{"formula": "Rh4Pt5Cu", "sg": "P4/mmm", "xc": "r2SCAN meta-GGA", "states at Fermi level with spin-orbit coupling [per eV per atom]": 1.28, "cohesive energy with spin-orbit coupling [eV/atom]": 5.12}
{"formula": "Cu2CdGeTe3S", "sg": "Cm", "case": "V_Ge", "xc": "r2SCAN+rVV10 with HSE06 band edges", "unpaired electrons (charge -2)": 2, "unpaired electrons (charge -3)": 1}
{"formula": "NaBO2", "sg": "R-3c", "case": "F on O's site", "xc": "the study of a defect in HSE06 (on r2SCAN's structures)", "dopant donor level below the conduction-band bottom, by HSE06 [eV]": 1.51, "defect's acceptor level by HSE06, above the valence-band top [eV]": 4.53, "defect's deepest level by HSE06, from the nearer band edge [eV]": 1.51}
{"formula": "Na2CuMgBr5", "sg": "Cmc21", "xc": "r2SCAN+rVV10", "energy above hull [meV/atom]": 43, "cohesive energy [eV/atom]": 3.14, "density [g/cm³]": 3.95}
{"formula": "NbAt4", "sg": "C2/m", "xc": "r2SCAN+rVV10", "field gradient Vzz (Nb) [×10²¹ V/m²]": 3.65, "field gradient's asymmetry (Nb)": 0.42, "quadrupole coupling size (Nb) [MHz]": 28.2, "highest NQR line (Nb) [MHz]": 4.63}
{"formula": "La2NiBi4", "sg": "P-4m2", "xc": "r2SCAN+rVV10", "nearest neighbours (Ni–Bi) [Å]": 2.59, "nearest neighbours (Bi–Bi) [Å]": 3.21, "nearest neighbours (La–Ni) [Å]": 3.22}
{"formula": "orthoferrite SmFeO3", "case": "at 600 K", "xc": "r2SCAN+U", "lattice thermal conductivity [W/(m K)]": 3.2, "isotopically pure lattice thermal conductivity [W/(m K)]": 3.2, "lattice thermal conductivity in 100 nm grains [W/(m K)]": 2.5, "lattice thermal diffusivity [mm²/s]": 0.95, "isochoric heat capacity [MJ/(m³ K)]": 3.34, "heat capacity weighted anharmonic linewidth percent of frequency": 5.3}
{"formula": "Ba2Zn4Sn3Bi", "sg": "P-4m2", "xc": "r2SCAN meta-GGA", "unscreened plasma energy of free electrons [eV]": 4.24, "least unscreened plasma energy over polarisations [eV]": 1.31, "lowest plasmon [eV]": 11.40, "sunlight absorbed by an opaque piece [%]": 42, "daylight through a 10 nm film [%]": 17, "width of hyperbolic range [eV]": 0.33}